Simulation summary

r²SCAN+rVV10 predicts that Ia-3 Tm2O3(110) on Pm-3m LaAlO3(110) has a W_sep of 1.78 J m-2, a minimum interfacial distance of 2.15 angstrom and an interfacial dipole energy of -0.906 eV. r²SCAN+rVV10 predicts that Ti-terminated Ti2SC(0001) covered by Ni(111) has a W_sep of 4.97 J m-2, a work of adhesion (lesser of the work of separation and twice the metal surface energy) of 4.94 J m-2 and an interface spacing of 2.16 angstrom. r²SCAN+rVV10 predicts that R-3m Ca2PI(0001) on P-3m1 Ge2Sb2Te5(0001) has a W_sep of 0.16 J m-2, a minimum interfacial distance of 3.97 angstrom and an interfacial dipole energy of -0.16 eV. r²SCAN+rVV10 gives the WN(10-10) (P-6m2)/SnF3(100) (Fm-3m) interface (remark: this method failed a lab check: work of separation) a W_sep of 0.40 J m-2. r²SCAN+rVV10 predicts that the VTc(110) (Pm-3m)/La10Si8O3(10-10) (P6/mmm) interface has a W_sep of 2.99 J m-2, a minimum interfacial distance of 2.37 angstrom and a contact potential difference V_CPD of 1.83 eV. r²SCAN+rVV10 gives F-43m ZnS(110) on Fm-3m Na2O(110), fit 2 a W_sep of 0.859 J m-2, a minimum interfacial distance of 1.92 angstrom and an interfacial dipole energy of 2.39 eV. r²SCAN+rVV10 predicts that the DyH2(111) (Fm-3m)/MoTe2(0001) (P6_3/mmc) interface (remark: this method failed a lab check: work of separation) has a W_sep of 0.72 J m-2. r²SCAN+rVV10 predicts that the Al(100) (Fm-3m)/TlInSe2(110) (I4/mcm) interface (remark: this method failed a lab check: work of separation) has a W_sep of 0.347 J m-2. r²SCAN+rVV10 gives the Ru(10-10) (P6_3/mmc)/TiAl3(112) (I4/mmm) interface, coincidence cell 2 a W_sep of 4.84 J m-2, a minimum interfacial distance of 2.30 angstrom and a contact potential difference V_CPD of 0.658 eV. r²SCAN+rVV10 predicts that C2/m NbAs2(001) on P63/mmc MoS2(0001) (remark: this method failed a lab check: work of separation) has a W_sep of 1.06 J m-2. r²SCAN+rVV10 gives the SrZrO3(110) (Pm-3m)/ZnSe(110) (F-43m) interface a W_sep of 1.13 J m-2, a minimum interfacial distance of 1.93 angstrom and an interfacial dipole energy of -0.837 eV. r²SCAN+rVV10 gives Im-3m Cr(111) on P63/mmc Ta2GaC(0001) a W_sep of 4.23 J m-2, a minimum interfacial distance of 2.47 angstrom and a contact potential difference V_CPD of -1.37 eV. r²SCAN+rVV10 gives the HoTl(110) (Pm-3m)/HfZrO4(10-2) (P2_1) [ferroelectric hafnia (210)] interface (remark: this method failed a lab check: work of separation) a W_sep of 2.13 J m-2. r²SCAN+rVV10 predicts that the Si3N4(10-10) (P31c)/CaSnO3(001) (Pnma) interface has a W_sep of 4.14 J m-2, a minimum interfacial distance of 1.66 angstrom and an interfacial dipole energy of 4.26 eV. r²SCAN+rVV10 predicts that Pnma InSbS3(001) on F-43m TbNiSb(110) has a W_sep of 1.21 J m-2, a minimum interfacial distance of 2.26 angstrom and an interfacial dipole energy of 0.88 eV. r²SCAN+rVV10 gives Pnma LaInO3(100) on Amm2 BaTiO3(010) a W_sep of 2.56 J m-2, a minimum interfacial distance of 2.04 angstrom and an interfacial dipole energy of -0.0897 eV. r²SCAN+rVV10 gives Fm-3m TaC(100) on Pm-3m ThRh3(100) a W_sep of 4.33 J m-2, a minimum interfacial distance of 2.04 angstrom and a contact potential difference V_CPD of -1.15 eV. r²SCAN+rVV10 gives Fm-3m Cu(110) on I4/mmm Sr4P2O(001), fit 4 (remark: this method failed a lab check: work of separation) a W_sep of 1.21 J m-2. r²SCAN+rVV10 predicts that the CaF2(111) (Fm-3m)/SnSe2(0001) (P-3m1) interface has a W_sep of 0.305 J m-2, a minimum interfacial distance of 3.35 angstrom and an interfacial dipole energy of 0.233 eV. r²SCAN+rVV10 gives Pm-3m YAg(110) on F-43m ZnSe(110) (remark: this method failed a lab check: work of separation) a W_sep of 1.65 J m-2. r²SCAN+rVV10 predicts that Pd2Si(10−11) covered by Li(110) (remark: this method failed its lab check) has a W_sep of 2.29 J m-2, a work of adhesion (lesser of the work of separation and twice the metal surface energy) of 1.10 J m-2 and a contact angle of 0 deg. r²SCAN+rVV10 predicts that the GaSb(100) (F-43m)/Mg3Sb2(10-11) (P-3m1) interface has a W_sep of 0.65 J m-2, a minimum interfacial distance of 2.62 angstrom and an interfacial dipole energy of 0.82 eV. r²SCAN+rVV10 predicts that Fe(110) on Mo2C(111) (ζ-Fe2N structure) has a W_sep of 4.06 J m-2, a work of adhesion (lesser of the work of separation and twice the metal surface energy) of 4.06 J m-2, a contact angle of 65 deg and an interface spacing of 1.48 angstrom. r²SCAN+rVV10 predicts that Pm-3m TbHg(100) on P4/nmm SnO(001) (remark: this method failed a lab check: work of separation) has a W_sep of 1.09 J m-2. r²SCAN+rVV10 predicts that Nb(110) on Sn-ended Zr2SnC(0001) (211 MAX structure) has a W_sep of 3.32 J m-2, a work of adhesion (lesser of the work of separation and twice the metal surface energy) of 3.32 J m-2, a contact angle of 70.2 deg and an interface spacing of 2.38 angstrom. r²SCAN+rVV10 gives the FeNi(101) (P4/mmm)/TiSi2(010) (Fddd) interface a W_sep of 3.80 J m-2, a minimum interfacial distance of 2.24 angstrom and a contact potential difference V_CPD of 0.517 eV. r²SCAN+rVV10 predicts that the NaHF2(01-12) (R-3m)/RuSi(100) (P2_13) interface has a W_sep of 0.51 J m-2, a minimum interfacial distance of 2.27 angstrom and an interfacial dipole energy of -0.99 eV. r²SCAN+rVV10 gives P-3m1 SrMg2Bi2(0001) on P-3m1 CaMg2Bi2(0001), fit 2 a W_sep of 1.28 J m-2, a minimum interfacial distance of 2.96 angstrom and an interfacial dipole energy of -0.0707 eV. r²SCAN+rVV10 predicts that Im-3m Mo(110) on R-3m RbNdO2(10-14) (remark: this method failed a lab check: work of separation) has a W_sep of 1.17 J m-2. r²SCAN+rVV10 predicts that the V2AlC(0001) (P6_3/mmc)/Fe3O4(111) (Fd-3m) interface has a W_sep of 4.19 J m-2, a minimum interfacial distance of 1.86 angstrom and a contact potential difference V_CPD of -0.28 eV. r²SCAN+rVV10 gives the Ar(100) (Fm-3m)/ZrO2(100) (Pca2_1) interface a W_sep of 0.175 J m-2, a minimum interfacial distance of 3.42 angstrom and an interfacial dipole energy of -0.482 eV. r²SCAN+rVV10 gives the RbSmO2(0001) (R-3m)/SnO2(100) (P4_2/mnm) interface a W_sep of 0.549 J m-2, a minimum interfacial distance of 2.95 angstrom and an interfacial dipole energy of -3.96 eV.